compound & space group & method & remark & result \\
\hline
Cu2IrGa & P4/mmm & optB88-vdW & doubtful: it includes the strain energy of another functional's geometry & heat of formation -0.14 eV per atom \\
orthorhombic Cu$_{8}$GeS$_{6}$ & - & r2SCAN & - & stiffness coefficient c$_{44}$ 28.7 GPa; stiffness coefficient c$_{55}$ 33.0 GPa; stiffness coefficient c$_{66}$ 26.3 GPa \\